{"formula": "Ag2Sc2S3Se", "sg": "C2", "xc": "r2SCAN meta-GGA", "unit cell volume (16 atoms) [Å³]": 399.8}
{"formula": "Sn3Ge5", "sg": "P-43m", "xc": "r2SCAN meta-GGA", "unit cell volume [Å³]": 218.1, "number of formula units Z": 1}
{"formula": "ScIn2GaN4", "sg": "C2/m", "xc": "r2SCAN meta-GGA", "unit cell volume [Å³]": 184.7, "number of formula units Z": 2}
{"formula": "SrMgAgAl2", "sg": "Imm2", "xc": "r2SCAN meta-GGA", "unit-cell volume (Z = 2) [Å³]": 233.7}
{"formula": "Hg2AlGa3Se4", "sg": "Cm", "xc": "DFT (PBEsol)", "cell volume [Å³]": 530.4, "number of atoms in the cell": 20}
{"formula": "V4CN3", "sg": "Cmmm", "xc": "MACE-MPA-0 (machine-learned potential)", "volume of the unit cell (Z = 2) [Å³]": 139.1, "volume per atom [Å³]": 8.697}
{"formula": "Sn2Cd2SeTe3", "sg": "P3m1", "xc": "rev-vdW-DF2", "cell volume V [Å³]": 300.4, "number of atoms in the cell": 8}
{"formula": "ThScSb", "sg": "I4/mmm", "xc": "r2SCAN meta-GGA", "volume of the conventional unit cell [Å³]": 329.8, "number of atoms in the cell": 12, "volume per atom [Å³]": 27.48}
{"formula": "SiO2 (silica)", "sg": "P6222", "xc": "SevenNet-0 (machine-learned potential)", "volume of the conventional unit cell (9 atoms) [Å³]": 126.2}
{"formula": "WMoO6", "sg": "P2/c", "xc": "HSE06 hybrid DFT", "volume of the conventional unit cell [Å³]": 446.1, "number of formula units Z": 4}
{"formula": "SrCaSn", "sg": "Pnma", "xc": "DFT (PBEsol)", "volume of the unit cell [Å³]": 405.0, "number of formula units Z": 4}
{"formula": "Ba2ZrTiO6", "sg": "Fm-3m", "xc": "DFT (PBE)", "volume of the conventional unit cell [Å³]": 564.1, "number of atoms in the cell": 40}
{"formula": "Mg3ZnSe3S", "sg": "Amm2", "xc": "DFT (PBEsol)", "volume of the conventional unit cell (16 atoms) [Å³]": 314.0}
{"formula": "ordered Hf0.5Ti0.5Cl4", "sg": "P2", "xc": "r2SCAN+rVV10", "unit cell volume [Å³]": 257.1, "number of atoms in the cell": 10}
{"formula": "Na2HgO2", "sg": "I4/mmm", "xc": "PET-OMAD-S+D3(BJ) (machine-learned potential)", "volume of the conventional unit cell [Å³]": 146.5, "number of formula units Z": 2, "volume per atom [Å³]": 14.65}
{"formula": "VRh", "sg": "Cmmm", "xc": "r2SCAN+D3(BJ)", "cell volume (8 atoms) [Å³]": 105.4, "volume per atom [Å³]": 13.18}